First-principles data

Sr2ZrF8 in I-42m
functional: r²SCAN
remark: has imaginary modes
lowest phonon frequency ω_min (imaginary shown as negative): -42 cm-1
high-frequency edge of the phonon DOS: 596 cm-1
maximum ωLO(Γ): 596 cm-1